Calculated properties

Crystal; Symmetry; Functional; Result
Cu₂BaSiSe₂Te₂; No. 5; optB86b-vdW+U; unit-cell volume (16 atoms) 430.5 Å³
ZnKP; No. 187; optB88-vdW; "conventional cell volume (Z = 1) 73.17 Å³; volume per atom 24.39 Å³"
W₂TaTi; No. 216; EAM (force field); "volume of the conventional unit cell 269.0 Å³; number of formula units Z 4"
InGa4P2As3; Imm2; PET-MAD-S 1.6 (machine-learned potential); "cell volume V 454.8 Å³; number of atoms in the cell 20"
AlInN₂; No. 115; r²SCAN; "unit cell volume 51.12 Å³; number of formula units Z 1; volume per atom 12.78 Å³"
Ag6CTe; P-6m2; PBE; "cell volume V 157.4 Å³; number of atoms in the cell 8"
IrRuLaAsP; No. 20; r2SCAN+SOC; "cell volume V 374.2 Å³; number of atoms in the cell 20"
ThNi; Pnma; PBE; volume of the unit cell (Z = 8) 346.1 Å³